Computed values

In7Ga2Sn2 (space group C2/m) | r2SCAN | formation enthalpy 0.08 eV atom⁻¹
Hf2CTe (space group R3m) | r2SCAN | formation enthalpy -0.92 eV atom⁻¹
Ba18Sr35ZnO54 (space group P1) | r2SCAN | formation enthalpy -2.85 eV atom⁻¹
CsCu2Se2 (space group I4/mmm) | r2SCAN | formation enthalpy -0.66 eV atom⁻¹
SrGaInS4 (space group P4/nbm) | SevenNet-0 (machine-learned potential) | formation enthalpy -1.06 eV atom⁻¹
MgCd2HgSe4 (space group P3m1) | PBEsol+D3 | formation enthalpy -0.62 eV atom⁻¹
Rb2GeBr2F4 (space group I4/mmm) | optB86b-vdW | formation enthalpy -2.27 eV atom⁻¹
TiCu5Ga2 (space group P4/mmm) | r2SCAN | formation enthalpy -0.15 eV atom⁻¹